According to r2SCAN+rVV10, BaIn2Te4 (Cccm) has a hull distance of 0.0 meV atom⁻¹, a crystal binding energy relative to isolated atoms of 3.46 eV per atom, a density of 5.51 g/cm3 and a DFT+SOC formation energy of -0.954 eV per atom.
According to DFT-r2SCAN, a random solid solution of Pt0.25Ni0.75Ge (Pnma) has an E_mix of 6.6 meV atom⁻¹, an Ω (regular solution model) of 0.070 eV per shared site, a density of 9.72 g/cm3 and a relative excess volume V^E/V_Vegard of 0.7 %.
At the DFT-r2SCAN level, Y4Sc2C3S3 (C2/c) shows a modulus of rigidity (G) of 79.6 GPa, a modulus of elasticity in tension of 194 GPa, a Poisson's ratio ν of 0.22, a density of 4.45 g/cm3, an incompressibility K of 115 GPa and a universal elastic anisotropy index of 0.04.
According to HSE06 with spin–orbit coupling, hole-type charge carriers in B1 potassium fluoride (remark: The holes are so heavy that they may hop rather than move in bands, which the calculation assumes) has a S (600 K, doping 1e+18 cm⁻³) of 971 uV/K, a S (600 K, doping 1e+19 cm⁻³) of 773 uV/K, a S (600 K, doping 1e+20 cm⁻³) of 574 uV/K and a S (600 K, doping 1e+21 cm⁻³) of 377 uV/K.
At the r2SCAN+rVV10 level, Im-3m W(100) on P4/mmm TiAlN2(001) [rock salt (100)] shows a W_sep of 3.89 J/m², a closest atomic contact across the interface of 2.27 Å and a ΔΦ (W relative to TiAlN2) of 2.54 eV.
According to r2SCAN+rVV10, UP2S6 (P4_2/m) has a ⟨V_Bader⟩(U) of 19.1 Å^3, a ⟨V_Bader⟩(P) of 10.7 Å^3 and a ⟨V_Bader⟩(S) of 30.1 Å^3.
According to DFT-HSE06, CaMgBe4P4 (I-4m2) has a theoretical minimum direct energy gap of 1.59 eV.
According to DFT-r2SCAN, Zr2Rh5InB2 (P4/mbm) has a ⟨V_Bader⟩(Zr) of 12.8 Å^3, a ⟨V_Bader⟩(Rh) of 16.8 Å^3, a ⟨V_Bader⟩(In) of 15.4 Å^3 and a ⟨V_Bader⟩(B) of 7.8 Å^3.
At the r2SCAN+rVV10 level, PtO2(NO2)(NO3) (P2_1/c) shows a chain binding energy of 279 meV/Å.
According to DFT-r2SCAN, ordered IrIn0.5Al0.5 (P4/mmm) has an interband imaginary permittivity ε″ at 3 eV of 12 and an interband imaginary permittivity ε″ at 5 eV of 8.2.
According to DFT-r2SCAN, Ta2Nb2CN (P3m1) (ε_biax = +1% in the (11-20) plane) has a length of lattice vector a of 3.135 Å, a c-axis lattice parameter of 9.891 Å, a density of 11.42 g/cm3, a mean NN distance of 2.181 Å, a minimum distance from C to its nearest neighbors of 2.185 Å and a maximum first-shell C–neighbour separation r_max of 2.216 Å.
At the DFT-r2SCAN level, CoSi in contact with Ge (100) shows an interface energy per unit area of 1.73 J/m².
At the r2SCAN+U level, ZnNiFeF6 (P4_2nm) shows a maximum phonon frequency of 529 cm^-1, a highest Γ-point LO phonon wavenumber of 527 cm^-1, an average phonon frequency ⟨ω⟩ of 269 cm^-1, a Debye temperature from the mean phonon frequency of 515 K, a maximum phonon gap width Δω_max of 0 cm^-1 and a zero-point vibrational energy of 50.0 meV atom⁻¹.
At the DFT-r2SCAN level, TiNi6In (P4/mmm) shows a ρλ product along the least favorable axis of 19.9 ×10⁻¹⁶ Ω m² and a spin polarization of the current of -1 %.
At the DFT-r2SCAN level, LaAgGa (Imm2) shows an elastic constant C11 of 135 GPa, an elastic constant C12 of 37.3 GPa, an elastic constant C13 of 50.4 GPa, an elastic constant C22 of 92.8 GPa, an elastic constant C23 of 44.2 GPa and an elastic constant C33 of 107 GPa.
According to DFT-r2SCAN, ordered SrCu2Sb0.5As1.5 (P-4m2) has a magnitude of the Sb quadrupole coupling constant of 380 MHz and a highest pure quadrupole resonance frequency of antimony of 114 MHz.